DFT results

the RPA on the spins' coupling (on r²SCAN+U's orbitals) gives Ni₇(TeO₃)₆Cl₂ (R3̄, No. 148) (remark: too small to rank the orders) a FM stabilisation energy in the random-phase approximation (RPA) of -2 meV per magnetic atom.